First-principles data

With SevenNet-0 (machine-learned potential), we obtain for Sn2GeS3 [No. 15] a volume of the conventional unit cell of 593.0 Å³ and a number of atoms in the cell of 24.

Calculations on Na7Cd2 [No. 164] with r²SCAN+rVV10 yield a volume of the conventional unit cell of 265.6 Å³ and a number of formula units Z of 1.

Calculations on LuSc2TcC4 [No. 71] with r²SCAN yield a volume of the conventional unit cell (Z = 2) of 193.3 Å³.

Calculations on La2Pd3Zn [Fmmm] with r²SCAN yield a volume of the conventional unit cell of 1081 Å³ and a number of formula units Z of 8.